First-principles data

With PBEsol+DMFT, we obtain for Ca2FeCo3Si2P2 [C2] (-2.4% isotropic strain within the (001) plane) a Sommerfeld constant of 18.62 mJ/(mol K²).

Calculations on CoIrPt2 [R3m] with r2SCAN yield a hull distance of 111 meV/atom, a cohesive energy (E_coh) of 5.81 eV/atom, a DOS(EF) of 1.20 per eV per atom, an unrenormalised electronic heat capacity coefficient of 11.28 mJ/(mol K²), a theoretical density of 18.86 g/cc and a formation energy with SOC of -0.001 eV/atom.

Calculations on the (10-11) surface of CoPt2Cu2 [R-3m] (4.6 Å film) with PBEsol+DMFT yield a Sommerfeld constant of 117.75 mJ/(mol K²).

With r2SCAN, we obtain for Mg2Ag7Zn2 [Imm2] a hull distance of 65 meV/atom, a cohesive energy (E_coh) of 2.45 eV/atom, a DOS(EF) of 0.27 per eV per atom, an unrenormalised electronic heat capacity coefficient of 7.0 mJ/(mol K²) and a theoretical density of 8.17 g/cc.